trigonal Zr₂TaN₃ [P-3m1, No. 164] | PET-OMat-S (machine-learned potential) | volume of the unit cell (6 atoms) 69.81 Å³
cubic V₆PtGe [Pm-3, No. 200] | OFR2 | unit cell volume 106.7 Å³ | number of atoms in the cell 8